According to r²SCAN+rVV10 with HSE06 band edges, TiS3 (001) (P21/m) on ScAlCO (01-12) (R-3m) has a VBO (film − the substrate) of -0.56 eV and a CBO (film − the substrate) of -0.64 eV.